## SnSi4 (C2/m)
r²SCAN results
unit-cell volume: 453.9 Å³
number of formula units Z: 4

## Pd6BBi2 (Fm-3m)
GGA-PBEsol results
volume of the conventional unit cell (36 atoms): 582.1 Å³

## Zr5RuSb3 (P63/mcm)
GGA-PBEsol results
unit cell volume (18 atoms): 371.9 Å³

## fluorite-type In2Au
PET-MAD-S 1.6 (machine-learned potential) results
conventional cell volume: 284.1 Å³
number of formula units Z: 4

## YOF (P4/nmm)
GGA-PBEsol results
volume of the conventional unit cell (6 atoms): 68.59 Å³

## PtPdFeMg (Pmmm)
GGA-PBEsol results
cell volume V (16 atoms): 230.4 Å³
volume per atom: 14.40 Å³

## VOF (Pnma)
LDA results
cell volume V: 111.9 Å³
number of atoms in the cell: 12

## LiCs2Sb (F-43m)
vdW-DF-cx results
cell volume: 588.1 Å³
number of formula units Z: 4

## MgGeN2 (R-3m)
GGA-PBEsol results
conventional cell volume (hexagonal axes, Z = 3): 113.5 Å³

## FeLaSi3 (I4mm)
r²SCAN results
unit cell volume (Z = 2): 169.4 Å³

## Ga2Ca2NaN2F (I4/mmm)
r²SCAN results
unit cell volume: 243.4 Å³
number of formula units Z: 2

## ordered Sn0.25Si0.75 (R-3m)
r²SCAN results
volume of the unit cell (hexagonal axes, 24 atoms): 564.2 Å³

## SbSeO (I4/mmm)
mBEEF results
volume of the unit cell: 230.3 Å³
number of formula units Z: 4
volume per atom: 19.19 Å³

## BiSe2 (C2/m)
rev-vdW-DF2 results
volume of the unit cell (24 atoms): 665.6 Å³

## corundum-type In2O3 (R-3c)
PET-MAD-S 1.6+D3(BJ) (machine-learned potential) results
cell volume (hexagonal axes, Z = 6): 379.1 Å³

## PbHgNa2 (Cmcm)
r²SCAN results
unit cell volume: 460.5 Å³
number of atoms in the cell: 16

## NbScCa2O6 (P4/mmm)
SevenNet-0 (machine-learned potential) results
conventional cell volume (Z = 1): 133.3 Å³

## WTaTi2N2 (P4mm)
GGA-PBEsol results
cell volume (6 atoms): 72.15 Å³

## C18H12P4 (P-1)
HSE06+D3 results
cell volume: 448.8 Å³
number of atoms in the cell: 34

## Mg2SeCl2 (P-3m1)
PET-OMAD-S+D3(BJ) (machine-learned potential) results
unit-cell volume: 102.3 Å³
number of formula units Z: 1

## CoCuAl3 (P3m1)
EAM (force field) results
unit cell volume: 78.71 Å³
number of formula units Z: 1
volume per atom: 15.74 Å³

## HgBaKSb (P-43m)
MACE-MPA-0+D3(BJ) (machine-learned potential) results
unit-cell volume: 556.7 Å³
number of atoms in the cell: 16
volume per atom: 34.80 Å³

## CuLaO (P4/nmm)
HSE results
unit cell volume (6 atoms): 121.8 Å³

## Ge3SeTe2 (P3m1)
GGA-PBEsol results
conventional cell volume: 148.2 Å³
number of atoms in the cell: 6